Computed values

Task: estimate the LAK result for the vanadium tin oxide VSn<sub>2</sub>O<sub>6</sub> (P4<sub>2</sub>/mnm, No. 136) (remark: not the ground state).
Answer: total spin moment 1.00 μB per formula unit

Task: estimate the DFT (r2SCAN) result for the samarium platinum phosphide SmPtP (P-6m2, No. 187) (remark: 4f moments left out).
Answer: total spin moment 0.00 μB per formula unit

Task: estimate the DFT (r2SCAN) result for Fe<sub>3</sub>GeTe<sub>2</sub> (FGT) (P6<sub>3</sub>/mmc, No. 194) (remark: the magnetic order is undecided).
Answer: total spin moment 7.07 μB per formula unit

Q: What does r2SCAN+D4 give for Cl<sub>4</sub>F<sub>6</sub>PSb (P4/n, No. 85)?
A: The total spin moment is 0.00 μB per formula unit.

Q: What does hybrid DFT (HSE06) give for CrPd2Au (P4/mmm) (remark: doubtful: the run may have ended in a false, metastable or unconverged electronic or spin state; other calculations of this phase find no net moment)?
A: The total spin moment is 3.93 μB per formula unit.

Q: What does DFT (r2SCAN) give for orthorhombic Al2 Mn1 O8 W1 (Cmmm, no. 65) (remark: other calculations of this phase find no net moment)?
A: The total spin moment is 3.0 μB per formula unit.

Q: What does DFT (r2SCAN) give for Ba<sub>2</sub>CrKO<sub>12</sub>Ru<sub>2</sub>SrTi (Cmme, No. 67)?
A: The total spin moment is 0.00 μB per formula unit.

Q: What does DFT (r2SCAN) give for LiPt (P-6m2)?
A: The total spin moment is 0.00 μB per formula unit.